Calculated properties

1. Cr$_{5}$Se$_{8}$Zn (F$\bar{4}$3m): r2SCAN, with independent particles film's extinction coefficient k at 365 nm 1.56, film's refractive index n at 365 nm 2.88
2. L21 Ru$_{2}$SnZr: r2SCAN, with independent particles film's extinction coefficient k at 365 nm 3.33, film's refractive index n at 365 nm 4.01
3. SbZr (Cmcm): r2SCAN, with independent particles film's extinction coefficient k at 365 nm 2.25, film's refractive index n at 365 nm 3.10
4. Ba$_{4}$Nb$_{25}$O$_{40}$ (P2/m): r2SCAN, with independent particles film's extinction coefficient k at 365 nm 1.07, film's refractive index n at 365 nm 2.27
5. LaPd2Ga3 (P6/mmm): r2SCAN, with independent particles film's extinction coefficient k at 365 nm 2.02, film's refractive index n at 365 nm 2.20
6. wurtzite AsGa: r2SCAN+rVV10 with the gap of HSE06, with independent particles film's extinction coefficient k at 365 nm 0.94, film's refractive index n at 365 nm 4.38
7. Hf$_{2}$SbSc (I$\bar{4}$): r2SCAN, with independent particles film's extinction coefficient k at 365 nm 2.10, film's refractive index n at 365 nm 2.53
8. HfZrO (Cmmm): r2SCAN, with independent particles film's extinction coefficient k at 365 nm 2.45, film's refractive index n at 365 nm 2.60